Calculated properties

Calculations on Si2Te3S (space group Cm) with r²SCAN+SOC (remark: The undoped crystal's own electrons and holes change the coefficient by 10 μV/K or more up to 10¹⁹ per cm³ at 900 K, and the second set's often at heavier doping and lower temperature too. Those values hang on the gap, and on giving electrons and holes the same relaxation time. r2SCAN usually makes a gap too narrow. HSE06 gives these bands a gap of 1.38 eV) yield a undoped Seebeck coefficient (600 K) of -400 μV/K and a undoped Seebeck coefficient (900 K) of -305 μV/K.
With DD-r²SCANH, we obtain for indium on the germanium site (In_Ge) in MnYGeO5 (space group P-1) (on 1 of 4 sublattice sites) a calculated widest gap near the Fermi level of 2.999 eV, a calculated gap between filled and empty levels of 2.999 eV, a net spin moment of the cell of 1 μB and a largest spin moment on one atom of 3.477 μB.